Computed values

| Crystal | Functional | Remark | Result |
|---|---|---|---|
| BaF2(111)–Au(001) interface | r2SCAN+rVV10 | this method failed a lab check: a work of adhesion's change between two substrates | work of separation (WoS) 0.47 J/m^2; work of adhesion (limited to the metal's work of cohesion) 0.47 J/m^2; wetting angle θ 132 ° |
| Fm-3m TbTe(100) on F-43m GaAs(110) | r2SCAN+rVV10 | this method failed a lab check: work of separation | work of interfacial separation 0.972 J/m^2 |
| P21/c La2Si2O7(011) on Pnma NdRhO3(100) | r2SCAN+rVV10 | - | work of interfacial separation 1.10 J/m^2; shortest film–substrate distance 2.38 Å; interface dipole -0.831 eV |
| CoSi(110)/cubic CdSe(110) interface | r2SCAN+rVV10 | this method failed a lab check: work of separation | work of interfacial separation 1.11 J/m^2 |
| FeCo(110)/FeNi3(110) interface | r2SCAN+rVV10 | - | work of interfacial separation 4.49 J/m^2; shortest film–substrate distance 2.25 Å; work function difference (FeCo minus FeNi3) 0.544 eV |
| Ba3V2O8(0001)/BaNiO3(10-10) interface | r2SCAN+rVV10 | - | work of interfacial separation 0.86 J/m^2; shortest film–substrate distance 2.82 Å; interface dipole -0.26 eV |
| GaP(110)/SiC2N4(110) interface | r2SCAN+rVV10 | - | work of interfacial separation 0.248 J/m^2; shortest film–substrate distance 1.81 Å; interface dipole 0.347 eV |
| Pcca BiGaO3(001) on P21/c La2Si2O7(011) | r2SCAN+rVV10 | - | work of interfacial separation 0.77 J/m^2; shortest film–substrate distance 2.31 Å; interface dipole 0.35 eV |